Computed values

Calculations on CaNb3O8 (Cm) with r²SCAN yield a ΔHf of -2.9 eV atom⁻¹.